According to r²SCAN+rVV10, orthorhombic TlGePS [Pmn2₁] has a conventional cell volume of 199.3 Å³ and a number of formula units Z of 2.
At the r2SCAN meta-GGA level, Ti3Ru2Ir [I4/mmm] shows a unit cell volume (24 atoms) of 349.6 Å³.